Simulation summary

crystal  space group  functional  E_form [eV atom⁻¹]
PdAg2Se  Cmcm  PET-OMAD-S (machine-learned potential)  -0.10